Computed values

With r2SCAN, we obtain for η-AuSn4 (Ccce) a mass density of 8.75 g/cc. In the lab, AuSn4 (Aea2) shows a density of 8.931 g/cm³ (297.8 K, specific gravity of alloy at this composition).

With HSEsol+SOC, we obtain for SnSiGe₄N₈ (No. 6) a mixing enthalpy with respect to Pm SnSi₅N₈ and Pm SnGe₅N₈ of 20.18 meV/atom.

With HSE06, we obtain for Sn₂AsP (No. 38) a computed band gap of 0.00 eV.

With r2SCAN+rVV10 with HSE06 band edges, we obtain for HfSe2 on Mo0.75W0.25Te2 (remark: this method failed a lab check: barrier for holes) a VBM of Mo₀.₇₅W₀.₂₅Te₂ relative to HfSe₂ of 0.797 eV.

With r2SCAN+rVV10, we obtain for Ta₂RhSe₆ (No. 12) an E_exfol of 21.5 meV Å⁻², a per-atom exfoliation energy of 75 meV/atom, a density of states D(E_F) of the free-standing layer of 0.30 per eV per atom, a monolayer work function of 4.61 eV and a monolayer thickness between outermost atomic centers of 3.30 Å.

Calculations on ZrTaSnS6 (P3m1) (on the lattice of ZrTaSnSe6) with r2SCAN+D3(BJ) yield an average nearest-neighbour interatomic distance of 2.566 Å and an avg. NN distance at the S site (3 neighbors) of 2.566 Å.

Calculations on the point defect W_Pd in A15 V₃Pd (1 out of 8) with r2SCAN yield a density of states within about 0.4 eV of the Fermi energy of 1.138 states/eV per atom.

With r2SCAN+rVV10, we obtain for Al₄C₂SSe (No. 82) (remark: doubtful: it includes the strain energy of another functional's geometry) a formation energy of -0.68 eV atom⁻¹.